Computed values

Cu3LiS4Ti in P-43m, no. 215 was studied in r²SCAN+D4, where its unit cell volume equals 161.5 Å³ and its number of atoms in the cell equals 9.